Simulation summary

r2SCAN+rVV10 run on SrGdAuTe3 in Cmcm finished: energy above hull (E_hull) = 4 meV/atom, cohesive energy (E_coh) = 4.30 eV atom⁻¹, ρ = 7.50 g cm⁻³, E_form (SOC) = -1.367 eV atom⁻¹
r2SCAN+rVV10 run on orthorhombic Rb2SeS in Cmcm, orthorhombic finished: energy above hull (E_hull) = 31 meV/atom, cohesive energy (E_coh) = 2.94 eV atom⁻¹, ρ = 3.47 g cm⁻³
r²SCAN run on triclinic CsAgBiF6 in P1, triclinic finished: energy above hull (E_hull) = 81 meV/atom, cohesive energy (E_coh) = 3.47 eV atom⁻¹, ρ = 5.60 g cm⁻³, E_form (SOC) = -2.179 eV atom⁻¹
r²SCAN run on beta-cesium sulfate finished: energy above hull (E_hull) = 0.0 meV/atom, cohesive energy (E_coh) = 4.28 eV atom⁻¹, ρ = 4.23 g cm⁻³; vs expt.: density 4.23 g/cm³
r2SCAN+rVV10 run on TlHS4 in P-1 finished: energy above hull (E_hull) = 49 meV/atom, cohesive energy (E_coh) = 2.94 eV atom⁻¹, ρ = 3.84 g cm⁻³, E_form (SOC) = -0.085 eV atom⁻¹
r2SCAN+U run on tetragonal Cs2UI2Br4 in I4/mmm, tetragonal finished: energy above hull (E_hull) = 1 meV/atom, ρ = 4.64 g cm⁻³
r2SCAN+U run on orthorhombic barium manganate in P212121, orthorhombic finished: energy above hull (E_hull) = 69 meV/atom, ρ = 4.65 g cm⁻³; vs expt.: BaMnO4 (Pnma): density 4.85 g/cm³ (298 K)
r2SCAN+rVV10 run on monoclinic Rb2U3S6 in C2/m, monoclinic finished: energy above hull (E_hull) = 9 meV/atom, cohesive energy (E_coh) = 5.26 eV atom⁻¹, ρ = 5.31 g cm⁻³, E_form (SOC) = -1.777 eV atom⁻¹
r²SCAN run on Li3Y3ZrO8 in C222 finished: energy above hull (E_hull) = 53 meV/atom, cohesive energy (E_coh) = 6.31 eV atom⁻¹, ρ = 4.25 g cm⁻³
r2SCAN+rVV10 run on Cs3AuHCl in P21/m finished: energy above hull (E_hull) = 67 meV/atom, cohesive energy (E_coh) = 2.55 eV atom⁻¹, ρ = 4.43 g cm⁻³, E_form (SOC) = -0.899 eV atom⁻¹
r²SCAN run on K3CmSi2O7 in P63/mmc finished: energy above hull (E_hull) = 9 meV/atom, cohesive energy (E_coh) = 5.59 eV atom⁻¹, ρ = 4.14 g cm⁻³, net magnetisation = 7 μB per formula unit, E_form (SOC) = -2.845 eV atom⁻¹
r2SCAN+U run on monoclinic CuMgGe2O6 in C2/c, monoclinic finished: energy above hull (E_hull) = 19 meV/atom, ρ = 4.97 g cm⁻³